Computed values

DFT-r2SCAN predicts that In3GaO6 in R-3 has a percent a-axis strain at 1% volumetric strain of 0.30 and a percentage change in lattice constant c for a volume change of 1% of 0.40. DFT-r2SCAN gives CsIn$_3$F$_{10}$ in Pmma, #51 a percent a-axis strain at 1% volumetric strain of 0.46, a per cent change in b-axis length for a unit-cell volume change of 1 per cent of 0.12 and a percentage change in lattice constant c for a volume change of 1% of 0.42.